formula & symmetry & case & theory & remark & result \\
\hline
LaMnIrP$_{2}$ & F222, #22 & - & SOGGA & - & density of states within about 0.4 eV of the Fermi level 0.625 states/eV per atom \\
MoRu$_{2}$Co & Pmm2, #25 & - & PBEsol & - & density of states within about 0.4 eV of the Fermi level 0.920 states/eV per atom \\
Ca$_{2}$Rh$_{4}$AlSi$_{3}$ & P$\bar{4}$m2, #115 & - & MVS & - & density of states within about 0.4 eV of the Fermi level 0.411 states/eV per atom \\
tetragonal Ni₁₂AlBi₃ & P4/mmm & - & HSE06 & - & density of states within about 0.4 eV of the Fermi level 0.418 states/eV per atom \\
TaCu$_{2}$ & P6/mmm, #191 & Hf$_{\mathrm{Ta}}$, 1 in 12 & WC & - & density of states within about 0.4 eV of the Fermi level 0.310 states/eV per atom \\
γ-Fe & - & Sb$_{\mathrm{Fe}}$, 1 in 27 & PBEsol & doubtful & density of states within about 0.4 eV of the Fermi level 1.348 states/eV per atom; spin polarisation near the Fermi level 0.55 %; net spin moment of the cell 9.204 μB; largest spin moment on one atom 1.424 μB \\
La$_{8}$P$_{3}$NS$_{3}$ & R$\bar{3}$m, #166 & - & PBEsol & - & density of states within about 0.4 eV of the Fermi level 0.612 states/eV per atom \\
MnFe & Cmcm, #63 & - & r2SCAN & - & density of states within about 0.4 eV of the Fermi level 1.308 states/eV per atom \\
ZrWTi$_{3}$C$_{5}$ & R3m, #160 & - & PBEsol & - & density of states within about 0.4 eV of the Fermi level 0.272 states/eV per atom \\
CaNi$_{4}$O$_{8}$ & R$\bar{3}$m, #166 & +0.5% biaxial strain in the (0001) plane & LDA & - & density of states within about 0.4 eV of the Fermi level 0.549 states/eV per atom; spin polarisation near the Fermi level 22.49 %; largest spin moment on one atom 1.338 μB \\
IrRh$_{2}$NiAl$_{4}$ & R$\bar{3}$m, #166 & Ni$_{\mathrm{Ir}}^{×}$, 32-atom cell & r2SCAN & - & density of states within about 0.4 eV of the Fermi level 0.474 states/eV per atom \\
Hf6C & P-31m & - & OFR2 & doubtful: the average over energy may be far from the value at the Fermi level itself, and can even change the other way & density of states within about 0.4 eV of the Fermi level 0.776 states/eV per atom \\